orthorhombic Hf₃ZrC₄ (space group No. 65) by Ziman's formula (on r2SCAN's electron-phonon coupling, with PBEsol's spin-orbit correction) -> rise of the phonon-limited resistivity with temperature at 300 K 0.508 % per K